First-principles data

| crystal | space group | functional | result |
|---|---|---|---|
| TiMnRhSn | F$\bar{4}$3m, No. 216 | HISS+SOC | unit-cell volume (Z = 4) 232.1 Å³ |
| Sr2YS3 | P-3m1 | r2SCAN+D3(BJ) | unit-cell volume (6 atoms) 147.1 Å³ |